Mg5BeNiO8 (Immm) | HSE06 | volume of the conventional unit cell 273.4 Å³ | number of formula units Z 2
monoclinic BaGa₂MoS₆ (No. 15) | r²SCAN | volume of the conventional unit cell (Z = 4) 933.6 Å³ | volume per atom 23.34 Å³
W2Co2CuAl3 (Pmmm) | PET-MAD-S 1.6 (machine-learned potential) | volume of the conventional unit cell 105.6 Å³ | number of formula units Z 1
monoclinic KRbSiF₂Cl₄ (No. 8) | SevenNet-0 (machine-learned potential) | volume of the conventional unit cell 475.4 Å³ | number of formula units Z 2 | volume per atom 26.41 Å³
cubic Ba₂ZrSnO₆ (No. 225) | HSE12 | volume of the conventional unit cell (Z = 4) 570.0 Å³ | volume per atom 14.25 Å³
CdTe (cadmium telluride) | r²SCAN | volume of the conventional unit cell 282.1 Å³ | number of atoms in the cell 8
SrNb6O16 (Amm2) | r2SCANh | volume of the conventional unit cell (Z = 2) 588.8 Å³
RhO2 (P42/mnm) | PBEsol | volume of the conventional unit cell (Z = 2) 61.83 Å³
cubic Li₃Mn₄FeNi₃CuGe₄ (No. 215) | r²SCAN | volume of the conventional unit cell (16 atoms) 200.3 Å³ | volume per atom 12.52 Å³
rhombohedral SiP (silicon phosphide) (No. 166) | r2SCAN+D3(BJ) | volume of the conventional unit cell (hexagonal axes) 242.2 Å³ | number of formula units Z 6 | volume per atom 20.18 Å³
orthorhombic Co₆B₂As (No. 71) | r²SCAN | volume of the conventional unit cell 347.4 Å³ | number of formula units Z 4
orthorhombic La₃ZnO (No. 74) | r²SCAN | volume of the conventional unit cell 504.2 Å³ | number of formula units Z 4 | volume per atom 25.21 Å³
monoclinic Zr₂V₂WMo (No. 12) | SevenNet-0 (machine-learned potential) | volume of the conventional unit cell 211.8 Å³ | number of formula units Z 2
tetragonal MgS (magnesium sulfide) (No. 136) | r²SCAN | volume of the conventional unit cell (8 atoms) 188.2 Å³
TiRuNi3In3 (Amm2) | MACE-MPA-0 (machine-learned potential) | volume of the conventional unit cell 247.8 Å³ | number of atoms in the cell 16
hedenbergite (CaFeSi₂O₆) | PBEsol, at 300 K with vibrations, on the crystal relaxed again in that | volume of the conventional unit cell (Z = 4) 446.8 Å³ | volume per atom 11.17 Å³
orthorhombic Sr₂Cd₂SbAsF₂ (No. 51) | r2SCAN+rVV10 | volume of the conventional unit cell (Z = 2) 353.3 Å³
monoclinic In₂Se₅ (No. 9) | MACE-MPA-0+D3(BJ) (machine-learned potential) | volume of the conventional unit cell (28 atoms) 780.3 Å³
UO3 (I41/amd) | r²SCAN | volume of the conventional unit cell (Z = 16) 961.9 Å³ | volume per atom 15.03 Å³
monoclinic potassium lutetium tungstate | r2SCANh | volume of the conventional unit cell (Z = 4) 613.9 Å³
RbAgF6 (R-3) | PBEsol | volume of the conventional unit cell (hexagonal axes, 24 atoms) 378.7 Å³
tetragonal CdBe₂Ge₂ (No. 129) | WC | volume of the conventional unit cell 154.5 Å³ | number of atoms in the cell 10
MnP-type nickel monosilicide | MACE-MPA-0 (machine-learned potential) | volume of the conventional unit cell 96.62 Å³ | number of formula units Z 4 | volume per atom 12.08 Å³
SrZrSe3 (Pnma) | MACE-MPA-0 (machine-learned potential) | volume of the conventional unit cell (Z = 4) 531.3 Å³